We ran DFT (r2SCAN) on a neutral Sn vacancy in La3Mn4Sn4 in Immm (site 4h at 0 0.2 0.5, Sn-rich) and found that its unrelaxed formation energy is 2.97 eV and its change of net moment is 0.0 μB.
We ran DFT (r2SCAN) on the neutral oxygen vacancy (VO) in α-lithium oxide (O-rich regime) and found that its unrelaxed formation energy is 7.44 eV and its change of net moment is 0.0 μB.
We ran r²SCAN+rVV10 on the neutral lithium vacancy (VLi) in Cs₂LiNbS₄ in P1̄ (Li-rich regime) and found that its unrelaxed formation energy is 3.83 eV and its change of net moment is 0.9 μB.
When the neutral zinc vacancy (VZn) in Mg₃₀CdZnO₃₂ in P4/mmm (Zn-rich regime) is calculated with DFT (r2SCAN), the unrelaxed formation energy is 6.31 eV.
When the neutral germanium vacancy (VGe) in MnCoGe in Pnma (Ge-rich regime) is calculated with DFT (r2SCAN), the unrelaxed formation energy is 3.11 eV and the change of net moment is 3.1 μB.
When a neutral Zn vacancy in Rh2Zn11 in I-43m (site 8c at 0.39 0.39 0.39, Zn-rich) is calculated with DFT (r2SCAN), the unrelaxed formation energy is 1.34 eV and the change of net moment is 0.0 μB.
We ran DFT (r2SCAN) on the neutral strontium vacancy (VSr) in Sr₂Cu₂ZnO₂S₂ in I4/mmm (Sr-rich regime) and found that its unrelaxed formation energy is 6.04 eV and its change of net moment is 0.0 μB.
When the neutral yttrium vacancy (VY) in LaYPd₂Ga₂ in P3̄m1 (Y-rich regime) is calculated with DFT (r2SCAN), the unrelaxed formation energy is 3.55 eV and the change of net moment is 0.0 μB.
When a neutral F vacancy in Rb2KHoF6 in P21/c (site 4e at 0.27 0.74 0.45, F-rich) is calculated with DFT (r2SCAN), the unrelaxed formation energy is 6.78 eV and the change of net moment without 4f moments is 1 μB.
We ran DFT (r2SCAN) on the neutral calcium vacancy (VCa) in CaCuF₄ in I4/mcm (Ca-rich regime) and found that its unrelaxed formation energy is 13.69 eV and its change of net moment is 0.0 μB.
We ran r²SCAN+rVV10 on the neutral sulfur vacancy (VS) in TiS₃ (titanium trisulfide) in P2₁/m (lattice site 2e, (x, y, z) = (0.03, 0.25, 0.82), at the S-rich chemical potential) and found that its unrelaxed formation energy is 1.18 eV and its change of net moment is 0.0 μB.
When the neutral oxygen vacancy (VO) in B1 calcium oxide (O-rich regime) is calculated with DFT (r2SCAN), the unrelaxed formation energy is 7.41 eV and the change of net moment is 0.0 μB.
When the neutral boron vacancy (VB) in AlB2-type manganese diboride (B-rich regime) is calculated with DFT (r2SCAN), the unrelaxed formation energy is 1.39 eV and the change of net moment is 0.0 μB.
When the neutral tin vacancy (VSn) in YPdSn in Pnma (Sn-rich regime) is calculated with DFT (r2SCAN), the unrelaxed formation energy is 3.00 eV and the change of net moment is 0.0 μB.
We ran r²SCAN+rVV10 on the neutral cadmium vacancy (VCd) in chalcopyrite cadmium germanium arsenide in I4̄2d (Cd-rich regime) and found that its unrelaxed formation energy is 2.64 eV and its change of net moment is 0.0 μB.
When a neutral Au vacancy in SrAu2Sn2 in P4/nmm (site 2a at 0.75 0.25 0, Au-rich) is calculated with DFT (r2SCAN), the unrelaxed formation energy is 0.96 eV.
We ran r²SCAN+rVV10 on the neutral gallium vacancy (VGa) in defect chalcopyrite zinc gallium telluride (Ga-rich growth conditions, 2c site at fractional coordinates (0, 0.5, 0.25)) and found that its unrelaxed formation energy is 3.32 eV and its change of net moment is 1 μB.
When the neutral selenium vacancy (VSe) in wurtzite manganese selenide (Se-rich regime) is calculated with DFT (r2SCAN), the unrelaxed formation energy is 4.83 eV and the change of net moment is 0.0 μB.
We ran DFT (r2SCAN) on a neutral Ge vacancy in Ga2GeO5 in Cmcm (Ge-rich) and found that its unrelaxed formation energy is 12.88 eV and its change of net moment is 2 μB.
We ran r²SCAN+rVV10 on the neutral selenium vacancy (VSe) in GaSe (gallium selenide) in P6̄m2 (2g position, fractional coordinates 0, 0, 0.35, Se-rich chemical potential) and found that its unrelaxed formation energy is 3.53 eV and its change of net moment is 0.0 μB.
When the neutral silicon vacancy (VSi) in stannite Cu₂ZnSiTe₄ in I4̄2m (Si-rich regime) is calculated with r²SCAN+rVV10, the unrelaxed formation energy is 1.90 eV.
We ran DFT (r2SCAN) on the neutral zinc vacancy (VZn) in ZnInAlO₄ in Cmcm (Zn-rich regime) and found that its unrelaxed formation energy is 6.61 eV and its change of net moment is 2 μB.
When the neutral platinum vacancy (VPt) in L12 Pt₃Sn (Pt-rich regime) is calculated with DFT (r2SCAN), the unrelaxed formation energy is 0.86 eV and the change of net moment is 0.0 μB.
When the neutral copper vacancy (VCu) in BaCu₈P₄ in I4/m (8h position, fractional coordinates 0.01, 0.37, 0, under copper-rich conditions) is calculated with DFT (r2SCAN), the unrelaxed formation energy is 0.75 eV and the change of net moment is 0.0 μB.
When the neutral platinum vacancy (VPt) in HfPtSi in Pnma (Pt-rich regime) is calculated with DFT (r2SCAN), the unrelaxed formation energy is 3.28 eV and the change of net moment is 0.0 μB.
We ran DFT (r2SCAN) on the neutral fluorine vacancy (VF) in BaAgF₆ in P1̄ (2i site at (0.23, 0.33, 0.94), F-rich conditions) and found that its unrelaxed formation energy is 1.97 eV and its change of net moment is 1 μB.
When the neutral chlorine vacancy (VCl) in Pb₄(CO₃)Cl₆·H₂O in P2₁/m (lattice site 2e, (x, y, z) = (0.76, 0.25, 0.1), at the Cl-rich chemical potential) is calculated with r²SCAN+rVV10, the unrelaxed formation energy is 3.73 eV and the change of net moment is 1 μB.
When the neutral lanthanum vacancy (VLa) in La₂O₂(O₂) in C2/m (La-rich regime) is calculated with DFT (r2SCAN), the unrelaxed formation energy is 14.77 eV and the change of net moment is 3 μB.
We ran DFT (r2SCAN) on a neutral C vacancy in Zr4AgC3 in P63/mmc (site 2a at 0 0 0, C-rich) and found that its unrelaxed formation energy is 2.70 eV and its change of net moment is -0.4 μB.
We ran DFT (r2SCAN) on the neutral titanium vacancy (VTi) in 312 MAX phase Ti₃GeC₂ (Wyckoff 4f, x = 1/3, y = 2/3, z = 0.13, titanium-rich growth) and found that its unrelaxed formation energy is 5.20 eV and its change of net moment is 0.0 μB.
When a neutral Pd vacancy in L10 MnPd in P4/mmm (Pd-rich) is calculated with DFT (r2SCAN), the unrelaxed formation energy is 2.38 eV and the change of net moment is 0.0 μB.
We ran DFT (r2SCAN) on the neutral silicon vacancy (VSi) in Gd₂SiO₅ (gadolinium oxyorthosilicate) in C2/c (Si-rich regime) and found that its unrelaxed formation energy is 15.78 eV and its change of net moment is 2 μB.